Simulation summary

Formula, Space group, Method, Remark, Result
Au4In, P21/m, DFT-r2SCAN, -, magnetic moment 0.00 μB/formula unit
NiHfS3, Cmcm, r2SCAN+rVV10, -, total spin moment per formula unit 0.00 μB
La5GdN6, P1, DFT-r2SCAN, -, net magnetic moment 7.00 μB/formula unit
YRhNi2, C2/m, optB86b-vdW, another spin order may be lower, total magnetic moment per formula unit 0.75 μB
rock-salt manganese monoxide, -, rMGGAC, not the ground state, magnetic moment 5.00 μB per formula unit
CrSi3, C2/m, DFT-r2SCAN, the magnetic order is undecided, net magnetic moment per f.u. 0.06 Bohr magnetons
AuInCr4Se8, F-43m, DFT (LDA), another spin order may be lower, magnetic moment 11.89 μB/formula unit
Sr3Ta6Si4O26, P-62m, DFT-HSE06, -, magnetic moment 0.00 μB/formula unit
InSn2Sb, R3m, r2SCAN+rVV10, -, magnetic moment 0.00 μB/formula unit
MoTc3Al2B4, Pmm2, DFT-r2SCAN, -, net moment per formula unit 0.00 μB
cubic Laves phase GdIr2, -, DFT-r2SCAN, -, net moment 7.0 μB/formula unit
NaVW2S6, P63/mcm, r2SCAN+rVV10, -, magnetic moment per formula unit 0.00 μB